{"formula": "W3Re5C8", "sg": "P-6m2", "xc": "r2SCAN", "volume of the conventional unit cell [Å³]": 161.9, "number of atoms in the cell": 16}